- ZnBe₁₅Te₈S₈ (C2): r²SCANh formation energy -0.8 eV per atom
- RhInSn (F4̄3m): r²SCAN volume 21 Å³ per atom